Calculated properties

formula, symmetry, case, method, result
Mg₂Sc₃Pt₃, P6₃/mcm, "point defect Ir_Pt, 1/12 substitution", PET-OMat-S (machine-learned potential), substitutional energy 0.72 eV
PtS, P42/mmc, -0.5% uniaxial strain along [100], BEEF-vdW, softest optical mode frequency at q = 0 (negative if unstable) 100.6 cm-1